First-principles data

Formula	Symmetry	Functional	Result
TaAgAl	P2/m	r²SCAN	unit cell volume 402.7 Å³; number of formula units Z 8
zirconium silicate (ZrSiO4)	F-43m	MACE-MPA-0 (machine-learned potential)	unit cell volume (24 atoms) 579.2 Å³
Mg6SiAl	P4/mmm	GGA-PBEsol	volume of the unit cell (Z = 1) 158.6 Å³; volume per atom 19.82 Å³
Ga3BP4	Amm2	PET-MAD-S 1.6 (machine-learned potential)	cell volume 286.3 Å³; number of formula units Z 2